{"compound": "KAu4Sn2(100) surface", "space_group": "I-4c2, No. 120", "method": "the study of adsorption in HSE06 (starting from r²SCAN's structures)", "HSE06 adsorption energy of H [eV]": -0.08}